[r2SCAN] LaRuGa in P4/nmm: plasma energy = 2.12 eV, rms band velocity at the Fermi level = 3.21 ×10⁵ m/s, ρλ = 38.5 ×10⁻¹⁶ Ω m², smallest intraband plasma frequency = 1.97 eV, maximum plasma energy ħω_p = 2.18 eV, resistivity–mean free path product along the best axis = 37.8 ×10⁻¹⁶ Ω m²
[r²SCAN+rVV10] a-Bi-W-Nb-Ta-O (cation ratio Bi:W:Nb:Ta = 58:18:12:12) (remark: a learned potential made the glass): cv (harmonic, 500 K) = 0.309 J g⁻¹ K⁻¹, cv (harmonic, 600 K) = 0.318 J g⁻¹ K⁻¹
[r2SCAN] Li2Ca6Sc4O11 in R3m: formation energy = -2.99 eV/atom
[r2SCAN] Y3Zn4Sn2 in C2/m (remark: metallic, and in good metals electrons carry most of the heat): K/G = 1.52, longitudinal elastic wave velocity (vl) = 4.59 km s⁻¹, transverse speed of sound = 2.72 km s⁻¹, mean sound velocity vm = 3.01 km s⁻¹, Debye temp. = 320 K, minimum lattice thermal conductivity = 0.71 W m⁻¹ K⁻¹
[r2SCAN] Pd6AuH3 in P1: minimum Pd–H interatomic distance = 1.75 Å, minimum Pd–Au interatomic distance = 2.81 Å
[r2SCAN] Nb9Co4Ge in I4/mcm: germanium electric field gradient (Vzz) = 11.7 ×10²¹ V/m², ηQ(Ge) = 0.02, absolute value of the nuclear quadrupole coupling constant of germanium = 55.3 MHz, highest ν_NQR(Ge) = 9.22 MHz
[r2SCAN] Ti3O3N2 in Cm: powder SHG coefficient = 12.8 pm/V, maximum second-order NLO coefficient d for co-polarized fundamental and SH waves = 16.3 pm/V, Miller's ratio = 0.043 pm/V
[r²SCAN+rVV10 shifted to the HSE06 gap] Rb2ZrSeS2 in Cmcm: refractive index na at 589 nm = 2.18, n (E ∥ b, λ = 589 nm) = 2.30, n (E ∥ c, λ = 589 nm) = 2.46